r²SCAN predicts that the CoInSc<sub>2</sub> (110) surface [Fm-3m, no. 225] has a molecular H<sub>2</sub>O adsorption energy (DFT, r2SCAN) of -1.17 eV.